First-principles data

- Cr2CN in P-6m2, no. 187: r²SCAN (remark: the magnetic order is undecided) net magnetic moment 0.50 μB/formula unit
- La6Th2O8Te5 in I4/mmm, no. 139: r²SCAN net magnetic moment 0.00 μB/formula unit
- Ca4TiN4 in P-1, no. 2: GGA-PBE net magnetic moment 0.00 μB/formula unit
- ScCr2Zn in P4/mmm, no. 123: r²SCAN net magnetic moment 0.00 μB/formula unit
- LaAgZnTeO6 in P2_1, no. 4: r²SCAN net magnetic moment 0.00 μB/formula unit
- Ti3Au2C2 in R-3m, no. 166: GGA-PBEsol net magnetic moment 0.00 μB/formula unit
- PtZn4 in Cmcm: r²SCAN net magnetic moment 0.00 μB/formula unit
- Mg3Mn2HgS6 in P3m1: TASK (remark: not the ground state) net magnetic moment 10.00 μB/formula unit
- Na2TcBr6 in P2_1/c, no. 14: r2SCAN+rVV10 net magnetic moment 0.00 μB/formula unit
- Mg5Cu3Sb5 in P3m1, no. 156: r²SCAN net magnetic moment 0.00 μB/formula unit
- La2AlTe in C2/m, no. 12: r²SCAN net magnetic moment 0.4 μB/formula unit
- LaCuZnSb2 in P3m1, no. 156: HSE net magnetic moment 0.00 μB/formula unit
- YNiTl in P-62m, no. 189: r²SCAN net magnetic moment 0.00 μB/formula unit
- PtHfTeSe6 in P-3m1: r2SCAN+rVV10 net magnetic moment 0.00 μB/formula unit
- Pt8CuAg13Au2 in Cm, no. 8: r²SCAN net magnetic moment 0.00 μB/formula unit
- Ba3Te2 in R-3m, no. 166: r2SCAN+rVV10 net magnetic moment 0.1 μB/formula unit